DFT results

Formula & Symmetry & Theory & Result \\
\hline
SOF2 & #19 & r2SCAN+D4 & unit cell volume 246.1 Å³; number of atoms in the cell 16; volume per atom 15.38 Å³ \\
Ga2AlPTe3 & #8 & HSE06 hybrid DFT & volume of the unit cell (14 atoms) 389.8 Å³ \\
Sc3Ag2RhGe3 & Amm2 & r2SCAN meta-GGA & volume of the conventional unit cell 319.2 Å³; number of atoms in the cell 18 \\
perovskite CsCaH3 & Pm-3m & r2SCAN meta-GGA & volume of the conventional unit cell 97.55 Å³; number of formula units Z 1; volume per atom 19.51 Å³ \\
hexagonal Pd2Si & - & r2SCAN meta-GGA & cell volume V 127.4 Å³; number of atoms in the cell 9 \\
ScSn & Cmcm & HISS & volume of the unit cell (8 atoms) 187.8 Å³; volume per atom 23.47 Å³ \\
CaYSi2 & #51 & r2SCAN meta-GGA & unit cell volume (8 atoms) 180.0 Å³ \\
MoPt2Ni & #123 & SevenNet-l3i5 (machine-learned potential) & cell volume V 57.77 Å³; number of atoms in the cell 4; volume per atom 14.44 Å³ \\